Calculated properties

NiAs-type nickel bismuthide in P6₃/mmc, #194 | r²SCAN | bulk modulus B: 102 GPa
TaRh₅Zn₄ in P4/mmm, #123 | r²SCAN | Drude plasma frequency: 4.09 eV | rms band velocity at the Fermi level: 4.87 ×10⁵ m/s | ρλ: 15.0 ×10⁻¹⁶ Ω m² | lowest Drude plasma frequency: 3.37 eV | highest plasma frequency ω_p in any direction: 4.41 eV | resistivity × MFP along the best axis: 12.7 ×10⁻¹⁶ Ω m²